First-principles data

Sr3MnTi2O9 (space group P-3m1) by r²SCAN+U => S_vib at 50 K 16 J/(mol K), S_vib at 100 K 72 J/(mol K), S_vib at 200 K 200 J/(mol K), S_vib at 298 K 308 J/(mol K), S_vib at 600 K 536 J/(mol K), S_vib at 1000 K 718 J/(mol K)